DFT results

Within HSE06, Co₃ZrB₂ [P6/mmm] is found to have a cell volume V (Z = 1) of 59.94 Å³ and a volume per atom of 9.990 Å³.

Within vdW-DF3-opt2, 1T-NbTe2 [P-3m1] is found to have a volume of the unit cell (3 atoms) of 78.81 Å³ and a volume per atom of 26.27 Å³.

Within PBEsol, NaCl-type YS is found to have a unit cell volume of 162.6 Å³ and a number of formula units Z of 4.

La3Pt4Ge4 [Immm] was studied in r²SCAN, where its unit cell volume (22 atoms) equals 470.6 Å³.

AgPt₆Cr [P4/mmm] was studied in r²SCAN, where its unit cell volume (Z = 1) equals 121.6 Å³.

Within r²SCAN, Ni₄Co [Immm] is found to have a unit cell volume (10 atoms) of 105.5 Å³.

Within r2SCAN+rVV10, SbBr₄ [Fd3̄m] is found to have a unit cell volume (Z = 8) of 1378 Å³ and a volume per atom of 34.46 Å³.

ZnSb2 [Pna21] was studied in HSE06, where its conventional cell volume equals 378.0 Å³, its number of atoms in the cell equals 12 and its volume per atom equals 31.50 Å³.

Within PET-MAD-S 1.6 (machine-learned potential), FeSi-type RuSi [P213] is found to have a volume of the conventional unit cell of 104.9 Å³ and a number of atoms in the cell of 8.

Ni₃LaB₄O₁₂ [R32] was studied in SevenNet-0 (machine-learned potential), where its unit-cell volume (hexagonal axes) equals 632.6 Å³ and its number of atoms in the cell equals 60.

Within MACE-MPA-0 (machine-learned potential), GaNiRuMn [F4̄3m] is found to have a unit-cell volume of 211.2 Å³ and a number of formula units Z of 4.

Within PBEsol, AgK₃H₄ [Imm2] is found to have a conventional cell volume of 303.1 Å³, a number of atoms in the cell of 16 and a volume per atom of 18.95 Å³.